First-principles data

## Ni$_2$PdPtSi$_2$ (#99)
TASK results
DOS within ~0.4 eV of E$_F$: 0.181 states/eV per atom

## CuFeGa$_2$Ir$_2$Ti$_2$ (#82)
PBEsol results
DOS within ~0.4 eV of E$_F$: 0.399 states/eV per atom
energy relative to the P-4m2 ordering with 100% unlike pairs: 20.88 meV per atom

## Ag$_2$CrPd$_9$ (#123), spins antiparallel between neighbouring (001) planes
r2SCAN results
DOS within ~0.4 eV of E$_F$: 1.059 states/eV per atom
maximum site-projected spin moment: 3.386 μ_B
total energy with respect to the ferromagnetically initialized calculation: 22.01 meV per Cr atom

## Nb$_3$S$_8$Ti (#160)
r2SCAN results
DOS within ~0.4 eV of E$_F$: 0.359 states/eV per atom
DOS spin polarization near E$_F$: 35.52 %
maximum site-projected spin moment: 0.510 μ_B

## Cd3SnSe4 (Pm-3m)
PBEsol results
DOS within ~0.4 eV of E$_F$: 0.168 states/eV per atom
Hill-averaged shear modulus G$_H$: 30.42 GPa
polycrystalline Young's modulus (Hill): 79.42 GPa
maximum phonon frequency at Γ (simulation cell): 152.7 1/cm
alloy formation enthalpy from the Fm-3m parent compounds CdSe and SnSe: -8.666 meV per atom
ν$_{VRH}$: 0.305

## ordered W$_{0.75}$Mo$_{0.25}$Ge$_{0.5}$Si$_{1.5}$ (#6)
rev-vdW-DF2 results
DOS within ~0.4 eV of E$_F$: 0.156 states/eV per atom

## Ba$_4$LaO$_5$ (#79)
r2SCAN results
DOS within ~0.4 eV of E$_F$: 0.209 states/eV per atom

## La2Pt5Zn5 (Pmmm)
HSE12s results
DOS within ~0.4 eV of E$_F$: 0.380 states/eV per atom

## La2AgAl7 (P-4m2)
PBEsol results
DOS within ~0.4 eV of E$_F$: 0.380 states/eV per atom

## Al$_4$Ge$_2$Mg$_2$Rh (#12), point defect Rh$_\text{Ge}$ (q = 0), 36-atom supercell
mBEEF results
DOS within ~0.4 eV of E$_F$: 0.219 states/eV per atom

## AlCa$_4$CdPt$_4$ (#47), 1/1 superlattice
optB88-vdW results
DOS within ~0.4 eV of E$_F$: 0.391 states/eV per atom

## Au$_3$Ca$_2$Y$_2$ (#166), point defect V$_\text{Ca}$ (q = 0), 28-atom supercell
MVS results
DOS within ~0.4 eV of E$_F$: 0.763 states/eV per atom